Calculated properties

Within r2SCAN and r2SCAN+rVV10, selenium(IV) oxide (#19) (remark: signs depend on the cell's orientation) is found to have an electronic EO coefficient r63^el of 1.47 pm/V, an electronic EO coefficient r41^el of 1.42 pm/V and an electronic EO coefficient r52^el of 1.10 pm/V.
Within r2SCAN meta-GGA, the (11-20) surface of Ga5N2As2Sb (R3m) (5.6 Å film) is found to have a surface ionization energy of 5.1 eV.
YHAt2 (#194) was studied in r2SCAN+rVV10, where its E_hull equals 0.0 meV/atom, its density equals 7.47 g/cc and its E_form (SOC) equals -1.078 eV atom⁻¹.
The point defect Co_In in Ti2In2O7 (#12) (in the growth that favours it most) was studied in r2SCAN with HSE06 band edges (remark: further charges may be stable), where its defect formation energy ΔHD,q (q = +2, EF = EV) equals -0.92 eV, its defect formation energy ΔHD,q (q = +1, EF = EV) equals 0.02 eV, its defect formation energy ΔHD,q (q = 0, EF = EV) equals 1.26 eV, its defect formation energy ΔHD,q (q = -1, EF = EV) equals 3.80 eV and its defect formation energy ΔHD,q (q = -2, EF = EV) equals 9.03 eV.
AgPd8Sb2 (#71) was studied in r2SCAN meta-GGA, where its NN Pd–Sb separation equals 2.68 angstrom and its NN Pd–Ag separation equals 2.76 angstrom.
Fe2YSiC (#63) was studied in r2SCAN meta-GGA, where its electronic density of states at the Fermi level N(EF) equals 0.35 per eV per atom.
ScTaIr2Sb2 (Pmn21) was studied in r2SCAN meta-GGA (remark: signs depend on the cell's orientation), where its piezoelectric charge constant (d15) equals 4.0 pC/N, its piezoelectric charge constant (d24) equals -3.8 pC/N, its piezoelectric charge constant (d31) equals 2.0 pC/N, its piezoelectric charge constant (d32) equals -2.0 pC/N and its piezoelectric charge constant (d33) equals 0.3 pC/N.
Within r2SCAN+rVV10, InGaAs2(001) (P-4m2) [zincblende (100)] deposited on Sc2O2S(0001) (P6_3/mmc) is found to have a work of interfacial separation of 0.504 J/m², a closest atomic contact across the interface of 1.98 angstrom and an interfacial dipole energy of 0.914 eV.